## Mg₃₂Nb₁₅VO₇₂ (space group P3, #143)
DFT-r2SCAN results
total magnetic moment per formula unit: 0.00 μB

## FePdMg2N (space group P4/mmm)
DFT-HSE06 results
remark: another spin order may be lower
total magnetic moment per formula unit: 3.07 μB

## Li3Nb4VO12 (space group P1)
DFT-r2SCAN results
remark: the magnetic order is undecided
total magnetic moment per formula unit: 2.01 μB

## FeCo2Zn (space group Fm-3m)
HISS results
total magnetic moment per formula unit: 6.81 μB

## Mg₂NbNi₃Sb₃ (space group P3m1, #156)
DFT-PBE results
total magnetic moment per formula unit: 0.00 μB

## Mg₂Mn₂S₃Te (space group Pm, #6)
DFT (LDA) results
total magnetic moment per formula unit: 0.02 μB

## CdAl₄Sb₄S (space group Cm, #8)
DFT-r2SCAN results
total magnetic moment per formula unit: 0.00 μB

## BaCrO₂ (space group P4/mmm, #123)
r2SCAN+U results
total magnetic moment per formula unit: 0.00 μB